Calculations on ZnAl₂TeSe₃ in P1 (absolute temperature 300 K) with r2SCAN+rVV10 yield a lattice heat conductivity of 8.4 W m-1 K-1, a lattice thermal conductivity without isotope scattering of 8.7 W m-1 K-1, a lattice thermal conductivity including grain-boundary scattering (100 nm grains) of 4.1 W m-1 K-1, a thermal diffusivity of the lattice of 5.6 mm²/s, an isochoric heat capacity per unit volume of 1.49 MJ/(m³ K) and an anharmonic linewidth/frequency (heat-capacity-weighted, %) of 0.75.
With vdW-DF3-opt1, we obtain for RhCoZnAl in F-43m a lowest zone-centre optic mode frequency (negative when imaginary) of 206.5 cm-1.
With HSE06, we obtain for TaVW₂ in Imm2 (cell parameters taken from TaNbW₂) a density of states within about 0.2 eV of the Fermi energy of 0.731 states/eV per atom and an average v_F of 4.934 10⁵ m/s.
With r2SCAN+rVV10, we obtain for C₁₃H₁₆ClNOS in P1̄ a V_zz(Cl) of 2.42 ×10²¹ V/m², an EFG asymmetry parameter η at the Cl site of 0.31, a size of the Cl NMR quadrupolar coupling C_Q of 4.79 MHz and a highest nuclear quadrupole resonance frequency of chlorine of 2.43 MHz.
Calculations on Ag(NH3)Br in P21/m with r2SCAN + SOC yield a hole-band spin splitting of 0.00 meV, a coefficient α of the SOC-induced valence-band spin splitting of 0.00 eV Å, a conduction-band spin splitting of 0.00 meV and a spin-splitting coefficient α for conduction electrons of 0.00 eV Å.
With r2SCAN, we obtain for Sr₂LaTaN₄ in Pmn2₁ a dimensionless Fröhlich coupling strength for electrons of 1.87, a polaron binding energy for electrons of 106 meV, an electron-polaron mass m_pol of 1.5 m_e and an effective longitudinal optical phonon frequency of 55 meV.
Calculations on p-type conduction in Rb₂Pt₃S₄ in Fmmm with HSE06 + SOC yield a (PF/τ)_max (300 K, abs(S) ≥ 100 μV/K) of 4.1 ×10¹⁰ W/(m K² s).
With r2SCAN+U, with Gd³⁺ and U = 5 eV, we obtain for Gd₃In₅O₁₂ in P3̄m1 (U: 5, valence: 3) an energy position of the topmost occupied 4f state from r²SCAN+U of -4.6 eV and a r2SCAN+U energy of the lowest unoccupied 4f state of 7.2 eV.
Calculations on Fm-3m Al(111) on P6/mmm ScB2(0001) with r2SCAN+rVV10 yield a work of separation W_sep of 3.63 J/m², a d_min (film–substrate) of 2.12 Å and a Φ(Al) − Φ(ScB₂) of -1.63 eV.
With r2SCAN, we obtain for CaPdSeO₆ in P312 a maximum Pockels coefficient r_max of 1.87 pm/V, a largest EO figure of merit n³r of 25.7 pm/V and a maximum n³r/ε with ε along the applied field of 2.15 pm/V.
With r2SCAN+U, we obtain for Tl2MoF5 in C2/c a mean-field critical temperature of 17 K, a Weiss temperature of -15 K, a magnon bandwidth W of 2.9 meV, a max. magnon speed of 1.7 km s⁻¹ and a velocity of the slowest spin waves of 0.10 km s⁻¹.
Calculations on RbMnTiCl6 in C2/c with r2SCAN + SOC yield a magnetization due to electron spin of 0.27 T.
Calculations on NiCu₂Zn in P4/mmm (spin-orbit: if heavy) with r2SCAN yield a ρ(300 K) for 8 nm × 8 nm wire (r2SCAN, SOC-corrected where applicable) of 15.2 uOhm cm.
Calculations on KGd2CuSe4 in Cmcm with r2SCAN+rVV10 yield a centroid of the K-projected phonon DOS of 119 cm-1, a centroid of the Gd-projected phonon DOS of 105 cm-1, a centroid of the Cu-projected phonon DOS of 118 cm-1 and a centroid of the Se-projected phonon DOS of 140 cm-1.
With r2SCAN, we obtain for FeB-type TiB a magnetic moment of 0.00 Bohr magnetons per atom.
Calculations on CaYPtZn in Amm2 with r2SCAN yield an ω_p of 3.52 eV, an rms Fermi velocity ⟨v_F²⟩^(1/2) of 4.36 ×10⁵ m/s, an electrical resistivity times electron MFP of 18.6 ×10⁻¹⁶ Ω m², a ħω_p,min of 3.37 eV, a max. plasma freq. of 3.62 eV and a product of resistivity and electron mean free path along the most favourable axis of 17.7 ×10⁻¹⁶ Ω m².